At the r2SCAN+D3(BJ)-ATM level, LaCO3F (P-62m) shows a volume of 12.4 Å³ per atom.
According to DFT-PBEsol, Ba2CdTe2F2 (P-4m2) has a lowest optical phonon at the zone centre (negative if imaginary) of 50.14 cm⁻¹, a mean electronic relative permittivity of 5.706 and a long-wavelength refractive index (mean over directions) of 2.389.
According to DFT-r2SCAN, ScZr2Ti3N6 (#12) has a reflectance (450 nm) of 17 %, a reflectance (550 nm) of 68 %, a reflectance (633 nm) of 82 % and a reflectance (650 nm) of 83 %.
According to DFT-r2SCAN, scheelite-type CsRuO4 (remark: has imaginary modes; without LO-TO splitting) has a highest zone-center phonon frequency of 912 cm⁻¹.
According to DFT-PBEsol, tetragonal BaWO4 ((001) biaxial strain, ε = +2%) has a static dielectric constant of 9.7. As measured, unstrained BaWO4 (scheelite, I41/a) has a static permittivity of 8.1 (ceramic, microwave frequency).
At the r2SCAN+rVV10 level, K2NdAcTe4 (#10) (remark: 4f levels left out) shows an energy above hull of 7 meV/atom, a density of 5.13 g/cm³ and a formation energy with spin-orbit coupling of -1.692 eV/atom.
At the DFT-r2SCAN level, ScZr2Cu3 (#65) shows a states at the Fermi level per eV per atom of its element (Sc 3d) of 0.90, a states at the Fermi level per eV per atom of its element (Zr 4d) of 1.04 and a states at the Fermi level per eV per atom of its element (Cu 3d) of 0.13.
According to DFT-r2SCAN, Sr2Pt2In3 (#12) has a states at the Fermi level of 0.40 per eV per atom.
At the DFT-r2SCAN level, V5MnFe6 (#65) shows a states at the Fermi level per eV per atom of its element (V 3d) of 0.63, a states at the Fermi level per eV per atom of its element (Mn 3d) of 0.44 and a states at the Fermi level per eV per atom of its element (Fe 3d) of 0.59.
At the DFT-r2SCAN level, Cr8Al (#139) (+0.5% [001] uniaxial strain) shows a volume of 11.6 Å³ per atom.
According to vdW-DF2, HfMo2O8 (P-3m1) (-3.6% biaxial strain in the (0001) plane, other dimensions held) has an energy relative to the unstrained cell of 25.58 meV/atom and a mean in-plane stress, positive in tension of -6.821 GPa.
According to DFT-r2SCAN, Pt2TiAl (#59) has a computed band gap of 0.00 eV.
At the DFT-r2SCAN level, TmNi2B2C (I4/mmm) shows a bulk modulus of 202 GPa.
At the DFT-r2SCAN level, coesite (SiO2) shows an electron Frohlich coupling of 1.61, an electron polaron binding of 169 meV, an electron polaron mass of 0.65 m_e, a hole Frohlich coupling of 4.56, a hole polaron binding of 503 meV and a mean longitudinal polar phonon of 103 meV.
At the DFT-r2SCAN level, V3Cr2Ga (#123) shows a states at the Fermi level of 0.68 per eV per atom.
At the DFT-r2SCAN level, Ga4As2BiP (#82) ((110) biaxial strain, ε = +0.8%) shows a lowest optical phonon at the zone centre (negative if imaginary) of 66.62 cm⁻¹.